First-principles data

r2SCAN+U gives SrUO₃ [Pnma] a magnetic moment per atom of 0.40 Bohr magnetons per atom.